{"formula": "ordered Mg0.5Hg0.5Se", "sg": "P3m1, trigonal", "case": "Hg on the Se site, Wyck. 1b, frac. coords. 1/3 2/3 0.11", "xc": "r²SCAN+rVV10 with HSE06 band edges", "remark": "further charges may be stable", "transition level above valence band (+2/0) [eV]": 0.81, "transition level below conduction band (+2/0) [eV]": 0.33}
{"formula": "Sr3PtSn2", "sg": "Pnma", "xc": "r2SCAN meta-GGA", "volume [Å³/atom]": 33.0}
{"formula": "terbium iridium silicide (TbIrSi)", "sg": "Pnma, orthorhombic", "xc": "r2SCAN meta-GGA", "field gradient Vzz (Si) [×10²¹ V/m²]": 1.86, "field gradient's asymmetry (Si)": 0.16}
{"formula": "SrYAgCl6", "sg": "P-31c", "xc": "r²SCAN+rVV10", "electron density of states mass [m_e]": 5.4, "effective density of conduction states at 300 K [per cm³]": 3.1e+20, "distance to the next conduction band [eV]": 0.00, "hole mass [m_e]": 21, "hole density of states mass [m_e]": 14, "effective density of valence states at 300 K [per cm³]": 1.4e+21}